{"compound": "FeCrN₂", "space_group": "I4̄2d", "method": "r²SCAN", "interband ε2 (0.5 eV)": 41, "interband ε2 (0.75 eV)": 28, "interband ε2 (1 eV)": 15, "interband ε2 (1.25 eV)": 11, "interband ε2 (1.5 eV)": 10, "interband ε2 (2 eV)": 12}
{"compound": "BaSrCuGe₃", "space_group": "Fmmm", "method": "r²SCAN", "interband ε2 (3 eV)": 13, "interband ε2 (5 eV)": 6.5}
{"compound": "Sc₄PdPt₂Au", "space_group": "R3̄m", "method": "r²SCAN", "interband ε2 (0.5 eV)": 81, "interband ε2 (0.75 eV)": 26, "interband ε2 (1 eV)": 13, "interband ε2 (1.25 eV)": 7.3, "interband ε2 (1.5 eV)": 6.5, "interband ε2 (2 eV)": 5.5}
{"compound": "GaGeSb", "space_group": "R3̄m", "method": "r2SCAN+rVV10", "interband ε2 (0.5 eV)": 1.1, "interband ε2 (0.75 eV)": 3.3, "interband ε2 (1 eV)": 2.3, "interband ε2 (1.25 eV)": 2.3, "interband ε2 (1.5 eV)": 3.9, "interband ε2 (2 eV)": 9.7}
{"compound": "Ti₅Pt₃O", "space_group": "P6₃/mcm", "method": "r²SCAN", "interband ε2 (3 eV)": 21, "interband ε2 (5 eV)": 11}
{"compound": "Ca₅Au₄Zn", "space_group": "P4/mmm", "method": "r²SCAN", "interband ε2 (3 eV)": 6.1, "interband ε2 (5 eV)": 5.2}
{"compound": "CaAuIn₆", "space_group": "P4/mmm", "method": "r²SCAN", "interband ε2 (0.5 eV)": 54, "interband ε2 (0.75 eV)": 38, "interband ε2 (1 eV)": 40, "interband ε2 (1.25 eV)": 38, "interband ε2 (1.5 eV)": 39, "interband ε2 (2 eV)": 29}
{"compound": "In2Se", "space_group": "I41/amd", "method": "r2SCAN+rVV10", "interband ε2 (3 eV)": 26, "interband ε2 (5 eV)": 5.8}
{"compound": "Zr₃Ni₂PdAl₃", "space_group": "P6̄2m", "method": "r²SCAN", "interband ε2 (3 eV)": 15, "interband ε2 (5 eV)": 10}
{"compound": "LaCoAl₄Si₂", "space_group": "P4/mmm", "method": "r²SCAN", "interband ε2 (0.5 eV)": 29, "interband ε2 (0.75 eV)": 27, "interband ε2 (1 eV)": 29, "interband ε2 (1.25 eV)": 29, "interband ε2 (1.5 eV)": 28, "interband ε2 (2 eV)": 25}
{"compound": "La₂Mg₂Ru", "space_group": "I4/mmm", "method": "r²SCAN", "interband ε2 (0.5 eV)": 65, "interband ε2 (0.75 eV)": 48, "interband ε2 (1 eV)": 38, "interband ε2 (1.25 eV)": 28, "interband ε2 (1.5 eV)": 27, "interband ε2 (2 eV)": 21}
{"compound": "W2RhIr5", "space_group": "Amm2", "method": "r²SCAN", "interband ε2 (3 eV)": 38, "interband ε2 (5 eV)": 13}